Calculated properties

According to r2SCAN+U, Bi2Fe2O7 [Fd-3m] has a unit-cell volume of 1078 Å³ and a number of atoms in the cell of 88.
According to DFT-PBE, Sc<sub>8</sub>Zr<sub>2</sub>Al<sub>3</sub>Si<sub>7</sub> [Amm2, #38] has a unit-cell volume of 755.6 Å³ and a number of atoms in the cell of 40.
At the SevenNet-0 (machine-learned potential) level, Ag2GaBC2 [P-6m2] shows a unit-cell volume (6 atoms) of 71.59 Å³.
According to DFT-r2SCAN, BaScMg<sub>4</sub> [F-43m, #216] has a unit-cell volume of 672.2 Å³ and a number of formula units Z of 4.
At the r2SCAN+rVV10 level, AgCuSnTe<sub>3</sub> [Cc, #9] shows a unit-cell volume of 730.8 Å³, a number of atoms in the cell of 24 and a volume per atom of 30.45 Å³.
According to PET-MAD-S 1.6 (machine-learned potential), LiBiH<sub>6</sub> [P312, #149] has a unit-cell volume (Z = 1) of 86.92 Å³ and a volume per atom of 10.87 Å³.
At the DFT-r2SCAN level, NbH [Cmme, #67] shows a unit-cell volume (8 atoms) of 83.52 Å³ and a volume per atom of 10.44 Å³.
At the DFT-r2SCAN level, Pa3Ru3Ga8 [Immm] shows a unit-cell volume of 500.6 Å³ and a number of atoms in the cell of 28.
At the DFT-PBE level, Sc<sub>3</sub>AlInN<sub>5</sub> [Cm, #8] shows a unit-cell volume of 224.9 Å³ and a number of atoms in the cell of 20.
According to DFT-HSE06, Ga2AlB2P5 [R3m] has a unit-cell volume (hexagonal axes, Z = 3) of 503.1 Å³.
According to r2SCAN+rVV10, LiIn3GaP3TeS [C2] has a unit-cell volume of 995.2 Å³ and a number of atoms in the cell of 40.
According to SevenNet-l3i5 (machine-learned potential), Pb4Se3 [C2/m] has a unit-cell volume of 438.7 Å³ and a number of atoms in the cell of 14.